DFT results

BaCu5In [I-4m2, #119] by r2SCAN (remark: metallic, and in good metals electrons carry most of the heat) => bulk-to-shear modulus ratio 3.78, longitudinal sound velocity 3.58 km s⁻¹, shear sound velocity 1.58 km s⁻¹, mean acoustic wave velocity 1.79 km s⁻¹, TD 206 K, κ_min 0.56 W m-1 K-1
Sr2CaLaO4 [P2/m] by r2SCAN => ρ × λ (worst axis) 26.0 ×10⁻¹⁶ Ω m²
C15 CaPd2 [Fd-3m] by r2SCAN => calculated density 7.45 g/cm³, energy relative to competing phases -78 meV atom⁻¹, E_coh 4.14 eV/atom, DOS(EF) 0.55 per eV per atom
VNi2Ir [I-4m2, #119], iridium-193 Mössbauer spectra by r2SCAN => Ir isomer shift relative to Ir metal 1.41 mm/s
RbIBr2 [R-3m, #166], +1.2% uniaxial strain along [0001] by HSE06 => electron effective mass 0.73 m_0
Mo2O3 [P4/mbm, #127], no spin by r2SCAN => calculated density 5.95 g/cm³, E_coh 5.72 eV/atom, DOS(EF) 0.159 per eV per atom
Mg4ZrAg [P4/mmm, #123] by PBEsol => average DOS within approximately ±0.2 eV of the Fermi level 0.527 states/eV per atom, Hill-averaged shear modulus GH 34.35 GPa, Hill-averaged Young's modulus 85.61 GPa, C11 89.78 GPa, C12 45.17 GPa, C13 44.43 GPa
MnPS4 [P-1, #2] by r2SCAN+rVV10 => calculated VBM–CBM gap 0.5 eV
C24H34N2O2Si2 [P-1] by r2SCAN+rVV10 shifted to the HSE06 gap => lowest photon energy with direct absorption coefficient α_dir ≥ 1 μm⁻¹ 5.07 eV, calculated absorption threshold measured from the band-gap energy 0.00 eV, lowest photon energy with direct absorption coefficient α_dir ≥ 10 μm⁻¹ 5.36 eV, direct contribution to the absorption coefficient at 589 nm 0.00 per μm, ideal solar conversion efficiency of a 0.5 micron thick PV cell without phonon-assisted absorption 0.0 %
InTe [P6_3/mmc, #194] by HSE06 => optical permittivity ε_opt 8.07, refractive index n 2.84, birefringence Δn 0.167, electronic zero-frequency reflectivity R(0) 0.230, optical polarizability 12.0 Å³ per formula unit
RbTlSiSe3 [C2/m] by r2SCAN+rVV10 => zz component of the Si electric-field-gradient tensor in its principal axis system -2.24 ×10²¹ V/m², asymmetry parameter η of the Si EFG tensor 0.96
Cu2Co3O8 [P-1, #2] by r2SCAN+U => modulus of rigidity (G) 110 GPa, Young's modulus (Y) 281 GPa, Poisson's ratio ν 0.27, calculated density 6.12 g/cm³, inverse volume compressibility 204 GPa, universal anisotropy index A^U 0.18